Computed values

Zr2Mn3Ga intermetallic (space group R-3m, #166) / r2SCAN / bulk modulus K 92 GPa